Computed values

compound & symmetry & method & remark & result \\
\hline
rhombohedral Cu₃VSTe₃ & R3m, no. 160 & DFT (PBEsol) & - & unit-cell volume (hexagonal axes) 552.0 Å³; number of atoms in the cell 24 \\
2H delafossite AuAlO₂ & - & SevenNet-0 (machine-learned potential) & - & cell volume V 92.18 Å³; number of formula units Z 2 \\
monoclinic K₂NiGeO₄ & Pc, no. 7 & PBE+U & - & unit-cell volume 253.8 Å³; number of atoms in the cell 16; volume per atom 15.86 Å³ \\
tetragonal Al₃As₂Sb & I4̄m2, no. 119 & DFT-LDA & - & cell volume (Z = 2) 291.2 Å³; volume per atom 24.26 Å³ \\
orthorhombic HfTiTa₂Si₄ & Pmm2, no. 25 & rev-vdW-DF2 & doubtful: the cell isn't fully relaxed & volume of the conventional unit cell 130.2 Å³; number of formula units Z 1 \\
LiTbMg5 & I-4m2 & r2SCAN meta-GGA & - & conventional cell volume 328.7 Å³; number of formula units Z 2 \\
orthorhombic Ba₃Cr₄Mn₂As₆ & Immm, no. 71 & DFT (PBE) & - & unit cell volume 654.9 Å³; number of formula units Z 2 \\
monoclinic ZnC₄H₄S₄ & C2, no. 5 & DFT (PBEsol) & - & unit cell volume 423.6 Å³; number of atoms in the cell 26 \\
monoclinic BiIn₂O₅ & C2/c, no. 15 & r2SCAN meta-GGA & - & cell volume 452.2 Å³; number of formula units Z 4 \\
hexagonal cobalt(II) telluride & P6₃/mmc, no. 194 & HSE06 hybrid DFT & - & unit cell volume 68.33 Å³; number of formula units Z 2 \\
orthorhombic AlB₃As₄ & Imm2, no. 44 & r2SCAN+D3(BJ) & - & conventional cell volume 322.6 Å³; number of atoms in the cell 16 \\
monoclinic Tl₂PuSnTe₄ & P2/m, no. 10 & r2SCAN+rVV10 & - & volume of the unit cell (Z = 1) 272.8 Å³ \\
monoclinic Nb₄As₃P & C2, no. 5 & DFT (PBEsol) & - & unit cell volume (16 atoms) 267.8 Å³ \\
orthorhombic Fe₅CoMn₆ & Immm, no. 71 & DFT (PBEsol) & doubtful & cell volume V (24 atoms) 246.7 Å³ \\
rhombohedral Ga₃Al₂P₅ & R3m, no. 160 & MACE-MPA-0+D3(BJ) (machine-learned potential) & - & volume of the unit cell (hexagonal axes) 606.1 Å³; number of formula units Z 3; volume per atom 20.20 Å³ \\
cubic CsRbSnI₆ & F4̄3m, no. 216 & PET-OMAD-S (machine-learned potential) & - & cell volume (36 atoms) 1518 Å³; volume per atom 42.17 Å³ \\
rhombohedral RaSrBiAsO₆ & R3, no. 146 & DFT (PBEsol) & - & unit cell volume (hexagonal axes) 427.8 Å³; number of atoms in the cell 30 \\
orthorhombic TiHf & Pmm2, no. 25 & PET-MAD-S 1.6 (machine-learned potential) & - & unit cell volume 119.2 Å³; number of formula units Z 3 \\
tetragonal TaNbS₈ & P422, no. 89 & TPSS & - & cell volume 189.3 Å³; number of atoms in the cell 10 \\
trigonal BAl₂NP₂ & P3m1, no. 156 & DFT (PBE) & - & unit cell volume (6 atoms) 86.35 Å³ \\
hexagonal LiNi & P6̄m2, no. 187 & r2SCAN meta-GGA & - & cell volume (2 atoms) 21.98 Å³ \\
tetragonal AuCu₂Hg & I4̄m2, no. 119 & HSE06 hybrid DFT & - & conventional cell volume (8 atoms) 125.6 Å³; volume per atom 15.70 Å³ \\
Lu6Cu2ZnAg3 & I4mm & HSE06 hybrid DFT & - & cell volume V (Z = 2) 521.5 Å³ \\
YGaS & P4/nmm & r2SCAN+rVV10 & - & volume of the conventional unit cell (Z = 2) 127.4 Å³; volume per atom 21.24 Å³ \\